Computed values

monoclinic Hf8C3N4 (C2/m), Si-on-C substitution (site 1 of 2), 1 in every 6 substituted | hybrid DFT (HSE06) | density of states within about 0.4 eV of the Fermi level 0.198 states/eV per atom
C2/c Nb2O5(001) on I41/a BaAu2O4(110) | r2SCAN+rVV10 | work of separation 0.56 J/m² | shortest distance across 1.76 Å | interface dipole 0.75 eV
rhombohedral CsCd(NO2)3 (R3) | DFT (r2SCAN) | elastic constant (C11) 53.8 GPa | elastic constant (C12) 26.2 GPa | elastic constant (C13) 25.7 GPa | elastic constant (C33) 51.5 GPa | elastic constant (C44) 16.1 GPa | elastic constant (C14) 2.7 GPa
In2GaAl2As5 (R3m) | PET-MAD-S 1.6 (machine-learned potential) | volume 25 Å³ per atom